First-principles data

Compound, Space group, Case, Method, "Binding energy E_b (E_F at the VBM, energy released on pairing) [eV]", "Binding energy E_b (E_F at midgap, energy released on pairing) [eV]", "Binding energy E_b (E_F at the CBM, energy released on pairing) [eV]", "Binding energy E_b (neutral defects, energy released on pairing) [eV]"
4H-carborundum, "P6₃mc, No. 186", carbon vacancy complexed with a nitrogen-for-carbon substitution, HSE, -0.87, -0.12, 1.76, 1.55